Q: What does DFT-PBEsol give for t-Se?
A: The unit cell volume is 72.39 Å³ and the number of atoms in the cell is 3.

Task: estimate the r2SCAN+rVV10 result for ordered Mg$_{0.25}$Cd$_{0.75}$S (P$\bar{4}$3m, no. 215).
Answer: unit cell volume 194.5 Å³, number of atoms in the cell 8 and volume per atom 24.31 Å³

Task: estimate the HSEsol result for Ti$_2$MoAu (P4/mmm, no. 123).
Answer: unit cell volume 63.07 Å³ and number of atoms in the cell 4

Q: What does PBE+D3(BJ) give for ordered WSe$_{0.75}$Te$_{1.25}$ (Pm, no. 6)?
A: The unit cell volume is 275.8 Å³ and the number of atoms in the cell is 12.

Task: estimate the MACE-MPA-0 (machine-learned potential) result for V2AlO4 (Fd-3m).
Answer: unit cell volume (56 atoms) 597.3 Å³

Task: estimate the r2SCAN+U result for monoclinic CrO$_5$SiTi (No. 15).
Answer: unit cell volume (32 atoms) 360.0 Å³

Task: estimate the DFT-PBEsol result for Ta$_2$W$_4$CN$_5$ (Cm, no. 8).
Answer: unit cell volume 247.1 Å³, number of atoms in the cell 24 and volume per atom 10.30 Å³

Q: What does DFT-r2SCAN give for Cd$_4$TeSe$_3$ (P$\bar{4}$3m, no. 215)?
A: The unit cell volume is 243.4 Å³, the number of formula units Z is 1 and the volume per atom is 30.43 Å³.

Task: estimate the PET-MAD-S 1.6 (machine-learned potential) result for CdSn$_2$As$_2$ (R$\bar{3}$m, no. 166).
Answer: unit cell volume (hexagonal axes, 15 atoms) 371.5 Å³

Task: estimate the DFT-r2SCAN result for NaSr2Ca2 (P63/mmc).
Answer: unit cell volume (Z = 2) 482.1 Å³

Q: What does DFT-r2SCAN give for MgB$_2$O$_4$ (R$\bar{3}$, no. 148)?
A: The unit cell volume (hexagonal axes) is 1052 Å³, the number of formula units Z is 18 and the volume per atom is 8.350 Å³.

Q: What does DFT-r2SCAN give for Zn$_3$PbTe$_4$ (P6$_3$mc, no. 186)?
A: The unit cell volume is 522.4 Å³ and the number of atoms in the cell is 16.